optB88-vdW gives Nb1 O4 V1 (010) (#35) (10.0 Å slab) (remark: doubtful: it includes the strain energy of another functional's geometry) a surface energy γ of 0.82 J m-2.

r2SCAN predicts that the (10-10) surface of MnPd5 (P-62m) (ending in 2 Pd over MnPd) has a surface energy γ of 1.80 J m-2.

r²SCAN+U predicts that Ni1 O6 V2 (100) (#14) has a surface energy γ of 0.75 J m-2.

r²SCAN+rVV10 gives K3 Sb1 Se3 (100) (#198) (top layer Se, then 2 K) a surface energy γ of 0.31 J m-2.

r2SCAN predicts that C3 Cr2 Hf2 (31-1) (#12) has a surface energy γ of 1.92 J m-2.

PBEsol predicts that Hf3 O1 Rh1 (001) (#63) has a surface energy γ of 1.92 J m-2.

r²SCAN+rVV10 gives the (001) surface of Bi2Te3 (C2/m) (ending in 2 Te over Bi) a surface energy γ of 0.16 J m-2.

r²SCAN+rVV10 predicts that Be1 Cd1 Te2 (110) (#33) has a surface energy γ of 0.42 J m-2.